[r2SCAN+rVV10 with HSE06 band edges] BaSb2F12 in P-1, S on F's site, site 2i at 0.24 0.4 0.55 (remark: further charges may be stable): charge-state transition level (2+/3+) referenced to the VBM = 2.09 eV, charge-state transition level (2+/3+) under the CBM = 5.29 eV, charge-state transition level (+/2+) referenced to the VBM = 2.13 eV, charge-state transition level (+/2+) under the CBM = 5.25 eV, charge-state transition level (0/+) referenced to the VBM = 3.85 eV, donor ionization energy (0/+) = 3.54 eV
[r2SCAN with HSE06 band edges] hexagonal InGaO3 in P63/mmc, In vacancy: charge-state transition level (3−/2−) referenced to the VBM = 2.05 eV, charge-state transition level (3−/2−) under the CBM = 1.22 eV
[PBE0] β-Si3N4 in P63/m, vacancy of N next to interstitial H (remark: the host may rearrange around v_N–H_i(0)): charge-state transition level (0/2+) referenced to the VBM = 2.03 eV, charge-state transition level (2−/0) referenced to the VBM = 4.53 eV
[r2SCAN with HSE06 band edges] Ba2Ca(BO3)2 in C2/m, no. 12, vacancy on the B sublattice (remark: further charges may be stable): charge-state transition level (+/2+) referenced to the VBM = 0.57 eV, charge-state transition level (+/2+) under the CBM = 5.33 eV, charge-state transition level (−/+) referenced to the VBM = 2.15 eV, charge-state transition level (−/+) under the CBM = 3.75 eV, charge-state transition level (3−/−) referenced to the VBM = 2.89 eV, charge-state transition level (3−/−) under the CBM = 3.01 eV
[HSE06 hybrid DFT] alpha-zinc pyrovanadate, vacancy on the vanadium sublattice (remark: further charges may be stable): charge-state transition level (0/+) referenced to the VBM = 1.47 eV, donor ionization energy (0/+) = 2.56 eV, acceptor ionization energy (−/0) = 1.98 eV, charge-state transition level (−/0) under the CBM = 2.06 eV, charge-state transition level (2−/−) referenced to the VBM = 2.91 eV, charge-state transition level (2−/−) under the CBM = 1.12 eV
[r2SCAN+rVV10 with HSE06 band edges] CdZnTe2 in Cm, no. 8, vacancy on the Te sublattice, Wyckoff position 2a (0.44, 0, 0.79): charge-state transition level (0/2+) referenced to the VBM = 0.51 eV, charge-state transition level (0/2+) under the CBM = 1.33 eV, charge-state transition level (2−/0) referenced to the VBM = 1.50 eV, charge-state transition level (2−/0) under the CBM = 0.33 eV
[r2SCAN with HSE06 band edges] wurtzite-stannite Cu2HgSiSe4, vacancy on the Cu sublattice: acceptor ionization energy (−/0) = 0.04 eV, charge-state transition level (−/0) under the CBM = 1.01 eV
[HSE06 hybrid DFT] zinc blende SiGe in F-43m, no. 216, vacancy on the Si sublattice paired with a H interstitial defect, atomically ordered alloy: charge-state transition level (0/+) referenced to the VBM = 0.10 eV, donor ionization energy (0/+) = 1.00 eV, acceptor ionization energy (−/0) = 0.44 eV, charge-state transition level (−/0) under the CBM = 0.65 eV, charge-state transition level (2−/−) referenced to the VBM = 0.84 eV, charge-state transition level (2−/−) under the CBM = 0.25 eV
[HSE06 hybrid DFT] α-germanium(II) telluride, substitutional Cl on the Te site (remark: further charges may be stable): charge-state transition level (0/+) referenced to the VBM = 0.73 eV, donor ionization energy (0/+) = 0.00 eV
[r2SCAN with HSE06 band edges] Zn3BeS4 in I-42m, no. 121, antisite S on the Zn sublattice, Wyckoff position 4d (0, 0.5, 0.25): charge-state transition level (+/2+) referenced to the VBM = 0.13 eV, charge-state transition level (+/2+) under the CBM = 3.87 eV, charge-state transition level (0/+) referenced to the VBM = 0.89 eV, donor ionization energy (0/+) = 3.11 eV, acceptor ionization energy (−/0) = 2.16 eV, charge-state transition level (−/0) under the CBM = 1.84 eV
[HSE06 hybrid DFT] HgCd3Te4 in P-4m2, no. 115, vacancy on the Hg sublattice (remark: further charges may be stable): charge-state transition level (0/2+) referenced to the VBM = 0.19 eV, charge-state transition level (0/2+) under the CBM = 0.92 eV, charge-state transition level (2−/0) referenced to the VBM = 0.50 eV, charge-state transition level (2−/0) under the CBM = 0.61 eV
[r2SCAN with HSE06 band edges] aluminium nitride, vacancy on the N sublattice: acceptor ionization energy (−/0) = 4.96 eV, charge-state transition level (−/0) under the CBM = 0.64 eV, charge-state transition level (2−/−) referenced to the VBM = 5.43 eV, charge-state transition level (2−/−) under the CBM = 0.17 eV
[HSE06 hybrid DFT] Au3ScO6 in P-1, no. 2, vacancy on the Au sublattice, crystallographic site 1e, x/a = 0.5, y/b = 0.5, z/c = 0: charge-state transition level (3−/−) referenced to the VBM = 1.60 eV, charge-state transition level (3−/−) under the CBM = 0.94 eV
[HSE06 hybrid DFT] GaAl3N4 in Pmn21, no. 31, vacancy on the Ga sublattice: charge-state transition level (3−/2−) referenced to the VBM = 2.87 eV, charge-state transition level (3−/2−) under the CBM = 2.09 eV
[HSE06 hybrid DFT] monoclinic hafnium dioxide, substitutional Al on the Hf site paired with substitutional Sr on the Hf site (remark: the host may rearrange around Al_Hf–Sr_Hf(0); the host may rearrange around Al_Hf–Sr_Hf(-1)): acceptor ionization energy (−/0) = 0.63 eV, charge-state transition level (−/0) under the CBM = 5.05 eV
[r2SCAN meta-GGA] amorphous Al3O3N, C on Al's site, mean over sites (remark: the same calculation in HSE06 failed its lab check in oxides; a learned potential made the glass): charge-state transition level (0/+) referenced to the VBM = 2.83 eV, acceptor ionization energy (−/0) = 1.76 eV, charge-state transition level (−/+) referenced to the VBM = 2.29 eV